With r2SCAN, we obtain for WC2SiO8 [Pm] a unit cell volume of 127.0 Å³ and a number of formula units Z of 1.
Calculations on Zn5STe4 [No. 119] with r2SCAN yield a unit cell volume (20 atoms) of 532.0 Å³.
Calculations on Al4InP5 [No. 33] with r2SCANh yield a conventional cell volume of 854.4 Å³ and a number of formula units Z of 4.
Calculations on Ni4CaSrF12 [No. 12] with CHGNet 0.3.0 (machine-learned potential) yield a volume of the conventional unit cell of 496.6 Å³ and a number of formula units Z of 2.